DFT results

## orthorhombic Cs2SnZn in Cmcm, orthorhombic
HSE06 results
unit cell volume: 720.9 Å³
number of formula units Z: 4

## orthorhombic AgGaSSe in I2_12_12_1, orthorhombic
SevenNet-0 (machine-learned potential) results
unit cell volume (16 atoms): 382.4 Å³
volume per atom: 23.90 Å³